Simulation summary

crystal  space group  system  method  remark  result
YOF  P21/c  O interstitial  HSE06  further charges may be stable  (2+/0) transition level above the valence band 0.74 eV; (2+/0) transition level below the conduction band 5.92 eV; (0/2-) transition level above the valence band 2.42 eV; (0/2-) transition level below the conduction band 4.24 eV
CoSbS3  Pnma  H interstitial  r2SCAN with HSE06 band edges  -  (+/0) donor level above the valence band 0.93 eV; (+/0) donor level below the conduction band 0.13 eV